Crystal & Symmetry & System & Theory & Remark & Result \\
\hline
GaOF & P41212 & free holes & HSE06 + spin-orbit coupling & - & Seebeck coefficient at 600 K and a carrier concentration of 1e+18 cm⁻³ 766 μV/K; Seebeck coefficient at 600 K and a carrier concentration of 1e+19 cm⁻³ 568 μV/K; Seebeck coefficient at 600 K and a carrier concentration of 1e+20 cm⁻³ 371 μV/K; Seebeck coefficient at 600 K and a carrier concentration of 1e+21 cm⁻³ 186 μV/K \\
Al4PtRu3 & Pmmm & - & DFT (LDA) & doubtful: it includes the strain energy of another functional's geometry & formation enthalpy -0.80 eV atom⁻¹ \\
Zn5CdMgS7 & R3m & - & MACE-MPA-0 (machine-learned potential) & - & lowest zone-centre optic mode frequency (negative when imaginary) 28.17 cm-1 \\
magnesium aluminium oxide & Cmcm & point defect Ta_Al, 1 in 12 & DFT-r2SCAN & - & total magnetization of the cell 2 μB \\
Mn3ZrB2 & P6/mmm & - & DFT-r2SCAN & - & mean atomic volume 11.4 Å3/atom \\
ordered CuIn0.5Ga0.5Se2 & I-42m & - & PBEsol+D3(BJ) & doubtful: it includes the strain energy of another functional's geometry & formation enthalpy -0.36 eV atom⁻¹ \\
UNiSe3 & Pnma & - & DFT-r2SCAN & - & magnetic moment 0.40 μB/atom \\
BaCu2As4 & Fddd & (133) surface & DFT-r2SCAN & - & work function 4.04 eV \\
TaGaMnO6 & P42nm & - & r2SCAN+U & - & energy above the convex hull 26 meV atom⁻¹; ρ 7.19 g/cm3; spin-orbit-corrected formation energy per atom -2.442 eV atom⁻¹ \\
TaAlCaO5 & P21/c & - & DFT-HSE06 & - & theoretical bandgap energy 5.58 eV \\
BiOI/HfNCl vdW heterojunction & - & - & r2SCAN+rVV10 with HSE06 band edges & - & Ec(BiOI) - Ec(HfNCl) -0.660 eV \\
Ni7Pd5 (100) surface & C2/m & 5.8 Å film & PBEsol+DMFT & - & maximum long-time d-shell magnetic moment in the paramagnetic phase 0.918 μB; maximum equal-time d-shell moment 1.053 μB \\